{"formula": "Hg2In2Sr", "sg": "I4/mmm", "xc": "r2SCAN+rVV10", "computed bandgap [eV]": 0.0}
{"formula": "CoP2SrV", "sg": "I-4m2", "case": "copper atom occupying a cobalt lattice site (Cu_{Co}), 1 in 5", "xc": "HSE", "remark": "doubtful", "substitution energy E_sub [eV]": -0.2}